Computed values

Compound  Space group  Case  Theory  Remark  Result
Sc₈CP₃Se₄  R-3m  -  r²SCAN  metallic, and in good metals electrons carry most of the heat  B/G ratio 1.43; longitudinal speed of sound 6.69 km s⁻¹; shear-wave speed cs 4.03 km s⁻¹; average sound velocity 4.45 km s⁻¹; Debye characteristic temperature 498 K; minimum lattice contribution to the thermal conductivity 1.2 W m⁻¹ K⁻¹
Na2MgSi5O12  P2/c  -  r²SCAN  -  effective mass of electrons 0.45 m_0
Ca₂GaSi₃  Fmmm  -  r²SCAN  -  ρ × λ (worst axis) 29.3 ×10⁻¹⁶ Ω m²
Y₂Zn₂In  P4/mbm  neutral C in an interstitial position, 30-site supercell, all Δμ = 0 relative to the elemental phases  r²SCAN  -  E_f 0.89 eV